With r2SCAN, we obtain for orthorhombic HfZr2CoRh2Al3 (space group Amm2) a logarithmic derivative of the magnetic moment with respect to volume of 5.43 and a bulk modulus of elasticity of 157 GPa.
Calculations on SrMnGaP (space group P4/nmm) with r²SCAN+rVV10 yield a logarithmic derivative of the magnetic moment with respect to volume of 0.56 and a bulk modulus of elasticity of 50.8 GPa.